formula & space group & system & method & remark & result & experimental value \\
\hline
Ba4Mo2TcO12 & R-3m & - & r2SCAN+U & - & modulus of rigidity 46 GPa; Young modulus 121 GPa & - \\
Y2ZrO4F2 & P-3m1 & - & r2SCAN+rVV10 & - & modulus of rigidity 80 GPa; Young modulus 208 GPa & - \\
Sc2PdCu2 (100) surface & I4/mmm & 9.9 Å film & r2SCAN & - & electron work function 3.7 eV & - \\
Al3O3N & R-3m & electrons as charge carriers & r2SCAN+SOC & - & S (600 K, doping 1e+18 cm⁻³) -461 μV/K; S (600 K, doping 1e+19 cm⁻³) -267 μV/K; S (600 K, doping 1e+20 cm⁻³) -102 μV/K & - \\
Pd3P2Se6S2 & P-3m1 & electrons as charge carriers & r2SCAN+SOC & - & S (600 K, doping 1e+18 cm⁻³) -607 μV/K; S (600 K, doping 1e+19 cm⁻³) -410 μV/K; S (600 K, doping 1e+20 cm⁻³) -230 μV/K; S (600 K, doping 1e+21 cm⁻³) -99 μV/K & - \\
Ni4AuGa3 & P4/mmm & - & r2SCAN & - & N_3d(E_F) of Ni in states/(eV·Ni atom) 0.70; N_5d(E_F) of Au in states/(eV·Au atom) 0.16; N_4s(E_F) of Ga in states/(eV·Ga atom) 0.037; N_4p(E_F) of Ga in states/(eV·Ga atom) 0.31 & - \\
WNi9Sn2 & P4/mmm & - & r2SCAN & - & volume per atom 12 Å³/atom & - \\
CaYCu2Ga4 (110) surface & Amm2 & 5.3 Å film & r2SCAN & - & surface energy 1.3 J/m2 & - \\
Gd3CuSnS7 & P6_3 & at 300 K & r2SCAN & - & lattice thermal conductivity 1.1 W m-1 K-1; κ_lat without phonon-isotope scattering 1.1 W m-1 K-1; lattice thermal conductivity including grain-boundary scattering (100 nm grains) 0.88 W m-1 K-1; lattice contribution to the thermal diffusivity 0.65 mm²/s; isochoric heat capacity per unit volume 1.75 MJ/(m³ K); anharmonic phonon line width in % of frequency (heat-capacity-weighted average) 2.2 & - \\
K2HfRuO6 & Fm-3m & - & PBEsol & doubtful & ΔH_f -2.1 eV/atom & - \\
Mg3CdO4 & Cm & - & r2SCAN & - & r2SCAN Boltzmann-transport lattice thermal conductivity κ_l along the best-conducting direction at 300 K 28.37 W m-1 K-1 & - \\
LaYBr6 & C2/m & - & r2SCAN+rVV10 shifted to the HSE06 gap & - & refractive index for 589 nm light polarised parallel to the b-axis 1.90; n(589 nm) at 21° from c 1.96; n (λ = 589 nm, E at 37° to a) 1.96 & - \\
HT-TiPtGe & - & - & r2SCAN & - & maximum distance from Pt to its first-shell neighbors 3.089 angstrom & - \\
VS (vanadium monosulfide) & Cmcm & - & HSE06 & - & calculated lowest direct bandgap 2.76 eV & - \\
Li8Mn2Fe2O11 & P1 & - & r2SCAN+U & - & magnetic moment per atom 0.0 μB/atom & - \\
Sr2Cu3ZnSb4 & P-4m2 & 121Sb Mössbauer effect & r2SCAN & - & ⟨δ⟩ relative to InSb 0.31 mm/s & - \\
Ti4FeRh & P4/mmm & -0.5% uniaxial strain along [110] & PBEsol & - & volume per atom 14 Å³/atom & - \\
HgAlInSe4 & I-4 & - & PET-OMAD-S (machine-learned potential) & - & Hill shear modulus 16.75 GPa; Hill-averaged Young's modulus 42.58 GPa; C11 44.14 GPa; C12 19.45 GPa; C13 26.71 GPa; C33 47.09 GPa & - \\
non-crystalline La18.18O63.64Si18.18 & - & point defect Al_La, mean over sites & r2SCAN & the same calculation in HSE06 failed its lab check; a learned potential made the glass & donor level (+1/0) above E_v 0.24 eV; acceptor level (0/-1) above E_v 4.43 eV & - \\
C5HBrClN3S & P2_1/c & - & r2SCAN+rVV10 & - & energy above the hull (EAH) 279 meV per atom; cohesive energy 4.95 eV/atom; density 2.32 g cm⁻³ & - \\
Cr3Te4 & R-3 & - & LDA & - & electronic DOS in a window of about ±0.4 eV centered on the Fermi energy 0.659 states/eV per atom & - \\
alpha-Fe2O3 & R-3c & - & r2SCAN+D3 & - & site-resolved spin magnetic moment of Fe 3.69 Bohr magnetons & ordered moment 4.9 μB (hematite, for Fe, bulk) \\
K2HgSnSSe3 & Cm & - & PET-OMAD-S (machine-learned potential) & - & lowest ω_opt(Γ) (< 0 if imaginary) 44.70 1/cm & - \\
TaC2H6SeCl5 & Cmc2_1 & - & r2SCAN+rVV10 & - & zz component of the Se electric-field-gradient tensor in its principal axis system -38.6 ×10²¹ V/m²; asymmetry parameter of the electric field gradient at Se 0.58 & - \\
KHg2(SO3)Cl3 & Cmc2_1 & - & r2SCAN+rVV10 and r2SCAN & - & Raman shift of the strongest line 207 1/cm; percentage share of the strongest Raman line in the spectrum's area 16; Raman scattering efficiency of the most intense mode 230 ×10⁻⁹ per cm per sr; Raman scattering efficiency dS/dΩ summed over all modes 1500 ×10⁻⁹ per cm per sr; mean ε_∞ 3.28 & - \\
Cu3Au-type PdCu3 & - & - & r2SCAN & - & electrical resistivity at 300 K 3 uOhm cm & - \\
C11H18O3S2 & C2 & - & r2SCAN+rVV10 & - & density-of-states mass of conduction electrons 13 mₑ; effective density of states in the conduction band at 300 K 1.2e+21 cm⁻³; energy separation to the next conduction band 0.14 eV; effective mass (holes) 16 mₑ; valence-band density-of-states effective mass 8.5 mₑ; effective density of states for holes at T = 300 K 6.3e+20 cm⁻³ & - \\
K2PtCl4(111) (P4/mmm)/SnO2(100) (P4_2/mnm) interface & - & - & r2SCAN+rVV10 with HSE06 band edges & - & band offset VBM(K2PtCl4) − VBM(SnO2) 2.03 eV; band offset CBM(K2PtCl4) − CBM(SnO2) 2.24 eV & - \\
Pd8GaGe2 & C2/m & - & r2SCAN & - & zz component of the Ga electric-field-gradient tensor in its principal axis system 3.96 ×10²¹ V/m²; asymmetry parameter of the electric field gradient at Ga 0.53; Ga quadrupolar coupling constant C_Q (absolute value) 16.4 MHz; highest Ga NQR frequency 8.56 MHz; zz component of the Ge electric-field-gradient tensor in its principal axis system -2.27 ×10²¹ V/m²; asymmetry parameter of the electric field gradient at Ge 0.54 & - \\
Ba2YAlS5 & Cmc2_1 & - & r2SCAN+rVV10 and r2SCAN & - & elastic stiffness C44 19.3 GPa; elastic stiffness C55 39.9 GPa; elastic stiffness C66 32.0 GPa & - \\
AgBiMnCl6 & P-31c & - & r2SCAN+U+rVV10 & - & ΔH_f -1.2 eV/atom & - \\
ScMgPt & Pnma & - & r2SCAN & - & ħω_p (intraband, unscreened) 3.68 eV; lowest unscreened intraband plasma energy over electric-field directions 2.89 eV; position of the lowest plasmon resonance 11.58 eV; LSPR quality factor −ε′/ε″ (λ = 633 nm) 0.45; solar absorptance α_s (opaque) 38 %; T_vis of a 10 nm film 29 % & - \\